First-principles data

formula, space group, method, valence-band separation E_v1 − E_v2 [eV]
KCs2I3, P-3m1, r²SCAN+rVV10, 0.00
Ga2BaTe4, I422, r²SCAN+rVV10, 0.00
C2H12Cl4N6Zn, P-1, r²SCAN+rVV10, 0.00
Ca3BN3, P4/mmm, DFT (r2SCAN), 0.00